| compound | space group | case | theory | Seebeck coefficient at 300 K (doping 1e+18 per cm³) [μV/K] | Seebeck coefficient at 300 K (doping 1e+19 per cm³) [μV/K] | Seebeck coefficient at 300 K (doping 1e+20 per cm³) [μV/K] | Seebeck coefficient at 300 K (doping 1e+21 per cm³) [μV/K] |
|---|---|---|---|---|---|---|---|
| ordered Mg$_{0.5}$Zn$_{0.5}$O | P3m1 | positive charge carriers (holes) | HSE06 with spin–orbit coupling | 682 | 484 | 290 | 113 |